DFT results

We ran r²SCAN on monoclinic Sn6Se2Te3S [C2] (remark: doubtful: the cells may differ in a second way, such as a distortion that only some of them made, so their differences needn't come from the stated change) and found that its frequency of the highest optical mode at Γ in the computed cell is 192.6 1/cm.
We ran HSE on rhombohedral BaSr3O3 [R3m] and found that its frequency of the highest optical mode at Γ in the computed cell is 348.9 1/cm and its mixing energy relative to Ba4O3 and Sr4O3 in the P-43m structure is 8.097 meV atom⁻¹.
When triclinic SiGeS2Se2 [P1] is calculated with HSE, the frequency of the highest optical mode at Γ in the computed cell is 536.8 1/cm and the mixing energy relative to GeSSe and SiSSe in the Cc structure is -4.114 meV atom⁻¹.
We ran r²SCAN on tetragonal KRb3Sr4Bi4 [I4mm] and found that its frequency of the highest optical mode at Γ in the computed cell is 145.3 1/cm and its mixing energy relative to RbSrBi and KSrBi in the P4/nmm structure is 0.789 meV atom⁻¹.
When tetragonal tungstia [P4/ncc] (+2% equibiaxial strain in (001)) is calculated with GGA-PBEsol, the frequency of the highest optical mode at Γ in the computed cell is 1052 1/cm, the strain-induced change in total energy is 4.039 meV atom⁻¹ and the average in-plane stress (tensile positive) is 3.436 GPa.
We ran PET-MAD-S 1.6 (machine-learned potential) on monoclinic SnGe7C4 [C2] and found that its frequency of the highest optical mode at Γ in the computed cell is 674.9 1/cm.
When tetragonal TiPtFeAl [I-4m2] is calculated with PET-OMat-S (machine-learned potential), the frequency of the highest optical mode at Γ in the computed cell is 335.4 1/cm.
When monoclinic KNaTeBr4Cl2 [C2] is calculated with r²SCAN, the frequency of the highest optical mode at Γ in the computed cell is 246.4 1/cm and the mixing energy relative to KNaTeBr6 and KNaTeCl6 in the P312 structure is -0.188 meV atom⁻¹.
When NiPt2Rh [P4/mmm] is calculated with MACE-MPA-0 (machine-learned potential), the frequency of the highest optical mode at Γ in the computed cell is 233.4 1/cm and the mixing energy relative to Ni3Rh and Pt3Rh in the Pm-3m structure is -48.51 meV atom⁻¹.
We ran HSE on triclinic Ga2SeS3 [P1] and found that its frequency of the highest optical mode at Γ in the computed cell is 414.5 1/cm.
We ran GGA-PBEsol on monoclinic Fr2AgAuS2 [C2/m] and found that its frequency of the highest optical mode at Γ in the computed cell is 332.8 1/cm and its mixing energy relative to FrAgS and FrAuS in the Cmcm structure is -1.239 meV atom⁻¹.
When BaCaTiSnO6 [F-43m] is calculated with HISS, the frequency of the highest optical mode at Γ in the computed cell is 863.5 1/cm.
We ran MACE-MPA-0 (machine-learned potential) on orthorhombic Ba4Y4Sb3As [Amm2] and found that its frequency of the highest optical mode at Γ in the computed cell is 136.3 1/cm and its mixing energy relative to BaYAs and BaYSb in the I4/mmm structure is 3.418 meV atom⁻¹.
We ran CHGNet 0.3.0 (machine-learned potential) on tetragonal NbVF6 [I4/mmm] (+1% strain along [110], no Poisson relaxation) (remark: doubtful) and found that its frequency of the highest optical mode at Γ in the computed cell is 447.5 1/cm, its strain-induced change in total energy is 0.810 meV atom⁻¹ and its tension-positive uniaxial stress is 1.537 GPa.
When A15 Mo3Al [Pm-3n] is calculated with GGA-PBEsol, the frequency of the highest optical mode at Γ in the computed cell is 354.7 1/cm, the νH is 0.269, the polycrystalline longitudinal sound velocity is 6.866 km/s, the isotropic aggregate VS is 3.858 km/s and the Debye temperature from elastic constants is 520.0 K.
We ran HSE on In2GaAlAs3P [Cm] and found that its frequency of the highest optical mode at Γ in the computed cell is 355.3 1/cm and its mixing energy relative to In2GaAlAs4 and In2GaAlP4 in the Cm structure is 4.896 meV atom⁻¹.
We ran PET-OMat-S (machine-learned potential) on Ca2ZnNiRu [Cm] and found that its frequency of the highest optical mode at Γ in the computed cell is 234.0 1/cm and its mixing energy relative to Ca2ZnNi2 and Ca2ZnRu2 in the Immm structure is 42.2 meV atom⁻¹.